{"compound": "Zr2CuSb3", "space_group": "P-4m2", "method": "r2SCAN", "⟨v_F²⟩^(1/2) [×10⁶ m/s]": 0.53, "logarithmic average phonon frequency ω_log [meV]": 13, "Allen–Dynes root-mean-square phonon frequency ω2 [meV]": 15, "electron-phonon coupling constant λ times mean square phonon energy [meV²]": 87, "energy below which phonons contribute 50% of the EPC constant λ [meV]": 12, "maximum phonon energy [meV]": 25}
{"compound": "EuMoO4F", "space_group": "P21/c", "system": "neutral F vacancy, F-rich", "method": "r2SCAN", "ΔEf [eV]": 2.04}
{"compound": "Ge(110) contacted by TaC", "method": "r2SCAN with HSE06 band edges", "remark": "this method failed its lab check", "Schottky barrier Φn [eV]": 0.53, "Schottky barrier Φp [eV]": 0.13}
{"compound": "TaCoRuIr", "space_group": "Pmmm", "method": "r2SCAN", "elastic stiffness constant C44 [GPa]": 204, "elastic stiffness constant C55 [GPa]": 191, "elastic stiffness constant C66 [GPa]": 184}